* Al2S3 (No. 12): r²SCAN shifted to the HSE06 gap refractive index in the long-wavelength limit 2.46, ion-clamped dielectric constant 6.06, n(589 nm) 2.57, long-wavelength birefringence 0.038, birefringence at 589 nm 0.047, direct absorption edge (α = 1 μm⁻¹) 3.03 eV
* CrP4O12 (P21): r²SCAN+U shifted to the HSE06 gap refractive index in the long-wavelength limit 1.86, ion-clamped dielectric constant 3.47, long-wavelength birefringence 0.477, birefringence at 589 nm 1.226, direct absorption edge (α = 1 μm⁻¹) 1.72 eV
* Cs2CuBr7 (I4/mmm): r²SCAN+rVV10 shifted to the HSE06 gap refractive index in the long-wavelength limit 2.75, ion-clamped dielectric constant 7.57, long-wavelength birefringence 0.371, birefringence at 589 nm 2.018, direct absorption edge (α = 1 μm⁻¹) 1.17 eV
* Cs2PbBrCl3 (No. 107): r²SCAN+rVV10 shifted to the HSE06 gap refractive index in the long-wavelength limit 1.81, ion-clamped dielectric constant 3.27, n(589 nm) 1.87, long-wavelength birefringence 0.011, birefringence at 589 nm 0.033, Vd 15
* C19H10O3 (No. 2): r²SCAN+rVV10 shifted to the HSE06 gap refractive index in the long-wavelength limit 2.00, ion-clamped dielectric constant 4.01, n(589 nm) 2.15, long-wavelength birefringence 0.673, birefringence at 589 nm 0.855, direct absorption edge (α = 1 μm⁻¹) 2.88 eV
* CsRbPdF4 (Pmmm): r²SCAN shifted to the HSE06 gap refractive index in the long-wavelength limit 1.52, ion-clamped dielectric constant 2.31, n(589 nm) 1.53, long-wavelength birefringence 0.028, birefringence at 589 nm 0.030, Vd 52
* Rb3K2CuSb2 (R-3m): r²SCAN+rVV10 shifted to the HSE06 gap refractive index in the long-wavelength limit 2.49, ion-clamped dielectric constant 6.22, n(589 nm) 3.14, long-wavelength birefringence 0.371, birefringence at 589 nm 0.830, direct absorption edge (α = 1 μm⁻¹) 2.19 eV
* MgW4O12 (No. 1): r²SCAN+U shifted to the HSE06 gap refractive index in the long-wavelength limit 2.94, ion-clamped dielectric constant 8.65, n(589 nm) 2.08, long-wavelength birefringence 0.525, birefringence at 589 nm 0.236, direct absorption edge (α = 1 μm⁻¹) 0.97 eV
* B2S3 (No. 9): r²SCAN shifted to the HSE06 gap refractive index in the long-wavelength limit 2.56, ion-clamped dielectric constant 6.55, n(589 nm) 2.67, long-wavelength birefringence 0.038, birefringence at 589 nm 0.053, Vd 19
* Na2TlIrF8 (Cmmm): r²SCAN shifted to the HSE06 gap refractive index in the long-wavelength limit 1.76, ion-clamped dielectric constant 3.11, n(589 nm) 2.07, long-wavelength birefringence 0.512, birefringence at 589 nm 1.162, direct absorption edge (α = 1 μm⁻¹) 1.72 eV
* MgPtF6 (No. 148): r²SCAN shifted to the HSE06 gap refractive index in the long-wavelength limit 1.63, ion-clamped dielectric constant 2.65, n(589 nm) 1.65, long-wavelength birefringence 0.012, birefringence at 589 nm 0.014, Vd 44
* GeSiSe3 (No. 12): r²SCAN+rVV10 shifted to the HSE06 gap refractive index in the long-wavelength limit 2.76, ion-clamped dielectric constant 7.62, n(589 nm) 3.03, long-wavelength birefringence 0.107, birefringence at 589 nm 0.159, direct absorption edge (α = 1 μm⁻¹) 2.43 eV